Simulation summary

## intermetallic SrScAg2Ga2 (P-3m1)
PBEsol results
volume of the conventional unit cell: 129.0 Å³
number of atoms in the cell: 6

## aluminum vanadium oxide AlVO4 (I-4)
r2SCAN results
volume of the conventional unit cell (12 atoms): 244.2 Å³

## tetragonal LiErO2
r2SCAN results
volume of the conventional unit cell (Z = 4): 196.3 Å³

## CsRbSnBr4Cl2 (I-4m2)
PBE results
volume of the conventional unit cell (18 atoms): 657.0 Å³